Formula, Symmetry, Functional, Result
TlAuS₂, "P4/mbm, tetragonal", vdW-DF3-opt2, unit cell volume (8 atoms) 195.1 Å³
InAgAu₂, "P3m1, trigonal", DFT (PBEsol), unit cell volume (Z = 1) 72.91 Å³